r2SCAN+U gives RbCe2Br8 (P-1) a magnetic moment per atom of 0.09 μB per atom.
DFT-r2SCAN predicts that CaCu4Cd2 (I4/mmm) has a magnetic moment per atom of 0.00 μB per atom.
DFT-r2SCAN predicts that Hf2Fe2In (Cmmm) has a magnetic moment per atom of 0.66 μB per atom.
DFT-r2SCAN predicts that Nb3RuPt2 (Pmma) has a magnetic moment per atom of 0.00 μB per atom.
DFT-r2SCAN gives CaNi8Zn14 (C2/m) a magnetic moment per atom of 0.00 μB per atom.
DD-RSH-CAM predicts that AgFeCl3I (P1) has a magnetic moment per atom of 0.83 μB per atom.
DFT-r2SCAN gives Sc2MnNiGa4 (Amm2) a magnetic moment per atom of 0.00 μB per atom.
DFT-r2SCAN gives Y2Co5B2 (Cmcm) a magnetic moment per atom of 0.20 μB per atom.
BLYP gives L21 Ru2VGe a magnetic moment per atom of 0.25 μB per atom.
r2SCANh gives La4NiMn3O12 (R-3) a magnetic moment per atom of 0.65 μB per atom.
DFT-r2SCAN predicts that Ti2Pd3Pt (Cmmm) has a magnetic moment per atom of 0.22 μB per atom.
DFT-r2SCAN predicts that chalcocyanite (CuSO4) has a magnetic moment per atom of 0.00 μB per atom.
r2SCAN+rVV10 predicts that MnGeSe4 (C2/m) (on the lattice of MnGeS4) has a magnetic moment per atom of 0.47 μB per atom.
r2SCANh predicts that WMo2O6 (P42/mnm) has a magnetic moment per atom of 0.00 μB per atom.
r2SCAN+U gives BiCu2F8 (I222) a magnetic moment per atom of 0.10 μB per atom.
DFT-r2SCAN gives C49 ZrSi2 a magnetic moment per atom of 0.00 μB per atom.